Computed values

## tetragonal iron mercury thiocyanate (space group I-4, no. 82)
r²SCAN results
electric field gradient Vzz at Fe: 16.0 ×10²¹ V/m²
electric field gradient Vzz at N: -3.19 ×10²¹ V/m²
(Vxx − Vyy)/Vzz at the N site: 0.63

## cubic TaNi₄Ir intermetallic (space group F-43m, no. 216)
r²SCAN results
magnetization: 0.27 T
degree of spin polarisation at the Fermi energy: -19 %

## Cu2CdSiTeS3 (space group Pmn21)
r²SCAN results
bulk elastic modulus: 71 GPa

## Pr3NS3 (space group Pnma), (101) surface, ending in half a plane of S over half a plane of S and Pr, from the bulk band edges
r²SCAN results
remark: 4f levels left out
surface ionization energy: 5.25 eV

## Cs2Zn2AsP (space group P-6m2)
TASK results
50th-percentile optical transition energy: 4.974 eV

## tetragonal calcium beryllium oxide (CaBeO₂) (space group I-42d, no. 122)
r²SCAN results
cell volume per atom: 10.1 Å³/atom

## rhombohedral GaZnAsS (space group R3m, no. 160), F at the S position (F_S), growth conditions giving the lowest defect formation energy
r2SCAN with HSE06 band edges results
E_f(q = +1, EF = E_VBM): 0.42 eV
E_f(q = -1, EF = E_VBM): 2.57 eV
E_f(q = -2, EF = E_VBM): 5.04 eV
E_f(q = -3, EF = E_VBM): 6.96 eV

## orthorhombic IrCdIn intermetallic (space group Pmmm, no. 47)
r²SCAN results
net spin moment: 0.00 μ_B/atom

## Ga3BN4 (space group Cm), N 1s core level, reference: TiN, in space group 225
r²SCAN results
binding energy relative to the valence band maximum: 396.09 eV
shift in binding energy: -1.08 eV
initial-state contribution to the core-level shift: -2.11 eV
relaxation contribution to the binding energy shift: 1.03 eV

## HfSSe/WSe₂ bilayer
r2SCAN+rVV10 with HSE06 band edges results
remark: this method failed a lab check: barrier for holes
VBO (WSe₂ − HfSSe): 0.929 eV

## triclinic W₃TeO₁₂ (space group P1, no. 1)
r2SCAN shifted to the HSE06 gap results
refractive index at 589 nm in a direction 29° from the b axis: 2.32
principal refractive index at 589 nm (axis inclined 34° to c): 2.35
real part of the refractive index at 589 nm with the electric field 14° off the a axis: 2.37

## monoclinic strontium tin telluride (SrSn₅Te₆) (space group C2/m, no. 12)
HSE06 results
computed smallest direct band-gap energy Eg,dir: 0.67 eV
computed band gap with SOC: 0.51 eV
computed min. direct gap (incl. SOC): 0.51 eV

## Ti6FeRu5 (space group Immm)
r²SCAN results
Bader volume averaged over Ti sites: 9.2 Å^3
Bader volume averaged over Fe sites: 15.8 Å^3
Bader volume averaged over Ru sites: 19.8 Å^3

## La11Pd4Al9 (space group Cmmm)
r²SCAN results
La 5d orbital occupancy per atom: 2.2
occupied La 5d band centre relative to EF: -1.99 eV
La 4f orbital occupancy per atom: 0.2
occupied La 4f band centre relative to EF: -1.39 eV
Pd 4d orbital occupancy per atom: 9.2
occupied Pd 4d band centre relative to EF: -3.56 eV

## orthorhombic WTa₃Sn₂MgLiO₁₆ (space group Cmm2, no. 35)
HSE06 results
computed VBM–CBM gap: 4.12 eV

## orthorhombic Bi₂SeS₂ (space group Pnma, no. 62)
r²SCAN results
formation energy per atom: -0.42 eV atom⁻¹